Calculated properties

We ran GFN1-xTB (tight binding) on AlB5N6 [Amm2] (remark: doubtful: it relaxed to a cell whose proportions differ from the given one's by over 8%) and found that its unit cell volume is 262.7 Å³ and its number of atoms in the cell is 24. When LiPoO2Br [P21/m] is calculated with HSE06 hybrid DFT, the volume of the conventional unit cell is 187.8 Å³, the number of atoms in the cell is 10 and the volume per atom is 18.78 Å³. We ran r2SCAN meta-GGA on Ca2Pd3GeSi4 [P-4m2] and found that its cell volume V is 176.3 Å³ and its number of formula units Z is 1. We ran r2SCAN meta-GGA on ordered NaTa0.5Nb0.5O3 [P4/mmm] and found that its volume of the conventional unit cell is 122.9 Å³ and its number of atoms in the cell is 10.